Computed values

Q: What does r²SCAN+rVV10 give for rhombohedral Bi2GeTe4(0001) with a hexagonal CuI(0001)A overlayer?
A: The work of separation W_sep is 0.42 J/m² and the closest atomic contact across the interface is 2.58 Å.

Task: estimate the r²SCAN+U result for TiV7O12 (P1).
Answer: elastic constant C45 1.4 GPa, elastic constant C46 0.2 GPa and elastic constant C56 -9.3 GPa

Q: What does r²SCAN give for Dy(HCO2)3 (R3m) (remark: 4f levels left out)?
A: The ∂E_g/∂p is -19.5 meV/GPa, the calculated change in band gap per unit volumetric strain is 1.84 eV, the calculated logarithmic volume derivative of the minimum direct bandgap is 1.84 eV and the K is 94.3 GPa.

Q: What does r²SCAN give for tetragonal copper gallium aluminum sulfide (Cu2GaAlS4) (I-4, #82) (uniaxial strain ∥ [110]: +1.5%)?
A: The m_e* is 0.22 m_0.

Task: estimate the r²SCAN result for tetragonal titanium silicide (Ti3Si) (P42/n, #86).
Answer: vibrational free energy at 50 K 44 meV per atom, vibrational free energy at 100 K 42 meV per atom, vibrational free energy at 200 K 30 meV per atom, vibrational free energy at 298 K 8 meV per atom, vibrational free energy at 600 K -98 meV per atom and vibrational free energy at 1000 K -299 meV per atom

Task: estimate the r²SCAN+rVV10 shifted to the HSE06 gap result for C16H13BrO4 (P-1).
Answer: E_onset (direct absorption, α = 1/μm) 4.05 eV, calculated energy difference ΔE (absorption onset minus band gap) 0.55 eV, E_onset (direct absorption, α = 10/μm) 4.33 eV, direct-transition absorption coefficient α(589 nm) 0.00 per μm and theoretical maximum power conversion efficiency of a 0.5 μm thick solar cell from direct absorption 0.2 %

Task: estimate the HSE06 result for the (Ta_Hf–V_Zr) defect complex in HZO (Pc, #7) (ordered alloy) (remark: some electrons of Ta_Hf–v_Zr(-7) may be the host's own; Ta_Hf–v_Zr(-7) may not be converged; Ta_Hf–v_Zr can rearrange into a lower defect; shallow levels aren't counted).
Answer: lowest stable charge state -7 e

Task: estimate the r²SCAN result for orthorhombic La4N3F (Cmmm, #65).
Answer: Drude plasma frequency 4.22 eV, root-mean-square Fermi velocity 6.19 ×10⁵ m/s, ρλ 17.8 ×10⁻¹⁶ Ω m², minimum plasma frequency 3.92 eV, ħω_p (max) 4.51 eV and ρλ along the most favorable axis 15.8 ×10⁻¹⁶ Ω m²

Task: estimate the HSE06 result for monoclinic germanium dioxide (C2/m, #12).
Answer: cell length a 11.12 Å, lattice parameter b 15.62 Å, lattice constant c 9.386 Å, density ρ 2.649 g/cc, average nearest-neighbor distance 1.728 Å and β (conventional cell) 105.3 °
When GeO2 (amorphous) is measured, the density is 3.64 g/cm³.

Task: estimate the r²SCAN result for monoclinic KLu(CO3)2 (C2/c, #15).
Answer: calculated VBM–CBM gap 5.1 eV

Q: What does r²SCAN give for hexagonal hafnium titanium arsenide (HfTiAs2) (P-6m2, #187)?
A: The Drude plasma frequency is 2.44 eV, the root-mean-square Fermi velocity is 3.22 ×10⁵ m/s, the ρλ is 28.7 ×10⁻¹⁶ Ω m², the minimum plasma frequency is 1.87 eV, the ħω_p (max) is 2.68 eV and the ρλ along the most favorable axis is 25.0 ×10⁻¹⁶ Ω m².

Q: What does r²SCAN give for cubic holmium iridium germanide (Ho4Ir7Ge6) (Im-3m, #229)?
A: The R(450 nm) is 50 %, the R(550 nm) is 51 %, the R(633 nm) is 47 % and the R(650 nm) is 47 %.